Calculated properties

HSE06 gives a lattice vacancy (V_Si) in open-framework Si (Si24) (Wyckoff site 8f, x = 0, y = 0.03, z = 0.09) (remark: In silicon so small a cell misses the pairing of the vacancy's bonds, so +1 comes out stable, which it isn't, and in r2SCAN the levels were 0.4 eV off) a (0/-) acceptor level above the valence band of 0.75 eV and a (0/-) acceptor level below the conduction band of 0.29 eV.
r²SCAN with HSE06's shift gives amorphous Ge39Sb23Te28Se10 (remark: a learned potential made the glass; this method failed a lab check: Tauc gap, between like materials) a calculated Tauc bandgap Eg of 0.459 eV.
r²SCAN predicts that Y4Ir3Ag (R-3m) has an elastic shear modulus of 43.4 GPa, a Young's modulus of 116 GPa, a ν of 0.34, a D_calc of 10.4 g/cm³, a bulk modulus of 120 GPa and a universal anisotropy index (5G_V/GR + KV/KR − 6) of 0.08.
r²SCAN+rVV10 gives LaFeGe (P4/nmm) a ΔHf of -0.35 eV atom⁻¹.
PBEsol gives a Ga-on-Sn substitution (Ga_Sn) (site 2 of 4) in Sn2Si2Ge3 (Cm) (substitution level 1/12) a substitution energy E_sub of -0.21 eV.
DD-r²SCANH predicts that In3Al2Sb5 (R3m) has a calculated E_gap of 0.91 eV.
r²SCAN predicts that Tb2Ni2Zn (Immm) has a bulk modulus B0 of 94 GPa.
r²SCAN predicts that YRuRhGa2 (I-4m2) has an elastic shear modulus of 35.4 GPa, a Young's modulus of 97.1 GPa, a ν of 0.37, a D_calc of 8.08 g/cm³, a bulk modulus of 128 GPa and a universal anisotropy index (5G_V/GR + KV/KR − 6) of 1.7.
r²SCAN gives Zn2GeAs3 (Cc) a plasma frequency of 3.19 eV, a √⟨v_F²⟩ of 4.96 ×10⁵ m/s, a ρ·λ of 26.2 ×10⁻¹⁶ Ω m², a lowest free-carrier plasma energy of 2.76 eV, a maximum plasma frequency of 3.62 eV and a resistivity scaling figure of merit ρλ for the best axis of 20.0 ×10⁻¹⁶ Ω m².
r²SCAN+rVV10 gives La4IrTe3 (Cmmm) a reflectivity at 450 nm of 35 %, a reflectivity at 550 nm of 31 %, a reflectivity at 633 nm of 26 % and a reflectivity at 650 nm of 25 %.
r²SCAN with spin–orbit coupling gives holes in the valence band of YP5 (P2_1/m) (remark: The undoped crystal's own electrons and holes change the coefficient by 10 μV/K or more up to 10¹⁹ per cm³ at 600 K and up to 10²⁰ at 900 K, and the second set's often at heavier doping and lower temperature too. Those values, of which some even have their sign reversed, hang on the gap, and on giving electrons and holes the same relaxation time. r2SCAN usually makes a gap too narrow. HSE06 gives these bands a gap of 0.70 eV) a largest ratio of power factor to scattering time at 300 K with a thermopower of at least 100 μV/K in magnitude of 3.6 ×10¹⁰ W/(m K² s).
HSE06 predicts that ordered Hg0.5Zn0.5O (Pna2_1) has a calculated E_gap of 2.65 eV.
r²SCAN+rVV10 gives C6H8O4 (P-1) an average C Bader charge of 0.67 e, an average H Bader charge of 0.09 e and an average O Bader charge of -1.19 e.
r²SCAN+rVV10 gives SrSnO2 (Pmmn) a ΔHf of -2.19 eV atom⁻¹.
HSE06 predicts that InBr3 (C2/m) has a ΔHf of -0.98 eV atom⁻¹. Experiment gives it a formation enthalpy of -97.2 kcal/mol (298 K).
r²SCAN+rVV10 predicts that TlTaH2Cl8 (P-1) has a hole mass mh at 3 degrees from [10−1] of 0.44 m0, an effective hole mass along a direction 14 degrees from the crystallographic b axis of 6.3 m0 and a hole mass mh at 16 degrees from [1−11] of 11 m0.